Calculated properties

formula; functional; result
P-6m2 WC(10-11) on P63/mmc MoS2(0001); r2SCAN+rVV10; "shortest nearest-neighbour distance across the interface 2.42 Å; interfacial dipole -0.62 eV"
Pm-3m BaMoO3(110) on F-43m CdTe(110); r2SCAN+rVV10; "shortest nearest-neighbour distance across the interface 2.18 Å; interfacial dipole -0.40 eV"
Pnma Pd3B(110) on I41md NbAs(001); r2SCAN+rVV10; shortest nearest-neighbour distance across the interface 2.34 Å
orthorhombic LaOS(111) covered by MAX-phase Ti2AlN(0001); r2SCAN+rVV10; "shortest nearest-neighbour distance across the interface 2.38 Å; interfacial dipole 1.33 eV"
orthorhombic In4Se3(010) covered by tetragonal CuAl2(110); r2SCAN+rVV10; "shortest nearest-neighbour distance across the interface 2.45 Å; interfacial dipole -0.123 eV"
antiperovskite K3OI(100) covered by hexagonal C(0001); r2SCAN+rVV10; "shortest nearest-neighbour distance across the interface 3.13 Å; interfacial dipole 2.07 eV"
P63/mmc Os(0001) on P42/nmc HfO2(101); r2SCAN+rVV10; "shortest nearest-neighbour distance across the interface 2.10 Å; interfacial dipole 0.73 eV"